DFT results

- ordered InSe$_{0.5}$S$_{0.5}$ (Pmn2$_{1}$, orthorhombic), 2D sheet, 2 layers thick: r²SCAN+D3(BJ)-ATM+SOC cleavage energy 0.2 J/m2
- calcium aluminum phosphide Ca$_{3}$Al$_{2}$P$_{4}$ (C2/c, monoclinic), antisite P on the Al sublattice, at the defect's most favorable μ limit: r²SCAN with HSE06 band edges (remark: further charges may be stable) defect formation energy with E$_{F}$ halfway between the VBM and CBM 1.57 eV
- Co2PdNi (I-4m2): PBEsol+DMFT maximum dynamically screened moment of a d shell in the paramagnetic state 1.606 Bohr magnetons, largest equal-time local magnetic moment of any d shell 1.878 Bohr magnetons
- Cu2PSe4 (I-42m): r²SCAN superconducting gap Δ 0.19 meV, relative spread of SC gap values 23 %, λ$_{L}$ 100 nm, superconducting coherence length 150 nm, electronic specific heat coefficient γ including electron-phonon enhancement 28 mJ/(K² mol of formula units), electronic density of states N(E$_{F}$) for both spin directions 1.12 per eV per atom
- Li2SiTe3 (Cc): the study of doping limits (r²SCAN, against HSE06's band edges) n-type dopability limit below the conduction-band minimum (CBM) 0.91 eV
- Ba-Ga-Al compound Ba$_{3}$Ga$_{2}$Al$_{3}$ (P6$_{3}$/mmc, hexagonal): r²SCAN position of the reflectivity dip 480 nm, reflectivity at the dip wavelength 49 %
- AlAsBiIn (P222$_{1}$, orthorhombic), using the InAlAsSb cell parameters: PET-MAD-S 1.6 (machine-learned potential) softest optical mode frequency at q = 0 (negative if unstable) 31.56 cm⁻¹
- HgSr2AsSb (100) surface (Cmc21), 9.2 Å film: TASK surface ionization energy 4.2 eV
- BaCrP2O7 (P-1), (010) surface, ending in 2 O over Cr: r²SCAN+U mean tensile surface stress (τ$_{11}$ + τ$_{22}$)/2 0.6 N/m
- perovskite gadolinium indate: r²SCAN and HSE06 electronic part of the relative permittivity (ε$_{el}$) 4.15, ionic dielectric constant 22.4, refractive index n 2.04, birefringence Δn 0.044, below-bandgap Fresnel reflectance 0.117, electronic contribution to the polarizability 8.07 Å³ per formula unit
- CsLaSTe (R3m, rhombohedral), -1.2% (0001) biaxial strain: CHGNet 0.3.0 (machine-learned potential) atomic volume 37 Å³ per atom
- Ca-La-Ir compound Ca$_{4}$LaIr (I4/m, tetragonal), wavelength: 633, thickness: 10: PBEsol, from the optical spectrum plasma frequency of the Drude term 2.64 eV
- AlFe$_{3}$GeSi (Pmma, orthorhombic), 2/2 superlattice: GGA-PBEsol atomic volume 11 Å³ per atom
- VFeP (Pnma), (210) surface, ending in P over V: r²SCAN mean tensile surface stress (τ$_{11}$ + τ$_{22}$)/2 0.9 N/m
- C$_{14}$H$_{4}$S$_{12}$ (P-1, triclinic): evGW@r²SCAN calculated smallest direct gap 3.156 eV
- C$_{6}$H$_{17}$SbN$_{2}$O$_{5}$ (P-1, triclinic): HSE06+D3 electron effective mass m* 1.11 mₑ